Task: estimate the MACE-MPA-0 (machine-learned potential) result for Ni1 Sc5 in No. 194.
Answer: unit cell volume 260.9 Å³, number of atoms in the cell 12 and volume per atom 21.74 Å³